AsHo3SSe in P3m1 by r2SCAN+rVV10 -> C* value in CIELAB colour space 31, CIELAB L* 48, color coordinate a* 30, yellowness (b*) -4, lowest principal plasma energy 4.07 eV